Computed values

Formula, Symmetry, Theory, Result
tetragonal Na₃W₂Mo₂O₁₃, I4/mmm, r2SCAN meta-GGA, unit cell volume 481.6 Å³; number of atoms in the cell 40
CsRbO, F-43m, MS1, volume of the unit cell (Z = 4) 351.2 Å³
orthorhombic Sn₂SiGeO₈, Imm2, DFT (PBEsol), unit-cell volume 250.1 Å³; number of formula units Z 2
monoclinic Li₆₀Ta₁₁VO₆₀, C2/m, r2SCAN meta-GGA, unit cell volume 2537 Å³; number of atoms in the cell 264
monoclinic Zn₂MoO₅, C2, r2SCAN meta-GGA, unit-cell volume 194.2 Å³; number of formula units Z 2
tetragonal K₄OI₂, I4/mmm, DFT (PBEsol), volume of the unit cell (14 atoms) 476.3 Å³
Ca2BiTaO6, Pmm2, DFT (PBEsol), volume of the unit cell (10 atoms) 164.3 Å³
orthorhombic HgZnGa₃As₃Se₂, Pca2₁, r2SCAN+rVV10, conventional cell volume 944.0 Å³; number of formula units Z 4; volume per atom 23.60 Å³